When tetragonal Ga6InP7 (space group I-4m2, no. 119) (+2% equibiaxial strain in (110), other strain components zero) is calculated with HSE06, the calculated E_gap is 2.1 eV.
We ran MS-PBEl on cubic AlNiCuHf (space group F-43m, no. 216) (lattice fixed to that of HfPdNiAl) and found that its calculated E_gap is 0.0 eV.
We ran SCAN on tetragonal Lu2Sr3O5Te (space group P4/mmm, no. 123) (lattice fixed to that of Sr3Sc2O5Te) and found that its calculated E_gap is 2.6 eV.
When triclinic C24H28Co2 (space group P-1, no. 2) is calculated with HSE06, the calculated E_gap is 2.6 eV.
When SiO2 (space group C2/m) is calculated with HSE06, the calculated E_gap is 8.5 eV. Measurements on SiO2 (amorphous) find a band gap of 8.9 eV (approximate).
We ran r2SCAN on AlOF (space group Pnma) and found that its calculated E_gap is 6.3 eV.
When orthorhombic RhVSi (space group Pnma, no. 62) is calculated with HSE06, the calculated E_gap is 0.0 eV.
When orthorhombic TaSc3N4 (space group Cmmm, no. 65) is calculated with r²SCAN+rVV10, the calculated E_gap is 0.0 eV.
When orthorhombic Cr4N (space group Cmmm, no. 65) is calculated with PBEsol+DMFT, the calculated E_gap is 0.0 eV.
We ran optB86b-vdW on monoclinic Ni3Pd2Mn2Fe (space group P2/m, no. 10) (remark: not the ground state) and found that its calculated E_gap is 0.0 eV.
When tetragonal AgPt2Mo (space group P4/mmm, no. 123) is calculated with HSE06, the calculated E_gap is 0.0 eV.
When C15H16N4O4 (space group C2221) is calculated with HSE06, the calculated E_gap is 3.2 eV.
When tetragonal Cu2LiAu (space group P4/mmm, no. 123) is calculated with HSE06, the calculated E_gap is 0.0 eV.
We ran r²SCAN+rVV10 on monoclinic YNdNa2Se4 (space group P2/m, no. 10) (remark: 4f levels left out) and found that its calculated E_gap is 2.1 eV.
When Mo2P3 (space group P-6m2) (+0.75% biaxial strain in the (0001) plane) is calculated with HSE06, the calculated E_gap is 0.0 eV.
We ran r2SCAN on trigonal TiSr3Ge2O9 (space group P-3m1, no. 164) and found that its calculated E_gap is 3.0 eV.